First-principles data

* P2H4I3 (C2/c): r²SCAN+rVV10 spectral width of the hyperbolic regime 2.26 eV, average interband ε₂ between 800 and 2500 nm 3.1
* BiSnAu2 (Pm): r2SCAN spectral width of the hyperbolic regime 0.00 eV, average interband ε₂ between 800 and 2500 nm 56
* In3ZnAu4Sr2 (P-4m2): r2SCAN spectral width of the hyperbolic regime 0.00 eV, average interband ε₂ between 800 and 2500 nm 34
* Sc8PSe4S3 (R-3m): r2SCAN spectral width of the hyperbolic regime 0.45 eV, average interband ε₂ between 800 and 2500 nm 15
* CrMo4Nb3 (P4/mmm): r2SCAN spectral width of the hyperbolic regime 0.00 eV, average interband ε₂ between 800 and 2500 nm 40
* InPd2Y2 (Immm): r2SCAN spectral width of the hyperbolic regime 0.00 eV, average interband ε₂ between 800 and 2500 nm 33
* Pt5GaSn (P4/mmm): r2SCAN spectral width of the hyperbolic regime 0.00 eV, average interband ε₂ between 800 and 2500 nm 29
* Rh3Sr5 (P63/mcm): r2SCAN spectral width of the hyperbolic regime 0.00 eV, average interband ε₂ between 800 and 2500 nm 29
* Pt2NiCo (Cmmm): r2SCAN spectral width of the hyperbolic regime 0.00 eV, average interband ε₂ between 800 and 2500 nm 42
* FeNi3 (P4/mmm): r2SCAN spectral width of the hyperbolic regime 0.00 eV, average interband ε₂ between 800 and 2500 nm 32
* Ca2Pd3ZnGe4 (P-4m2): r2SCAN spectral width of the hyperbolic regime 0.00 eV, average interband ε₂ between 800 and 2500 nm 31
* Ce5Al (P6/mmm): r2SCAN spectral width of the hyperbolic regime 0.00 eV, average interband ε₂ between 800 and 2500 nm 62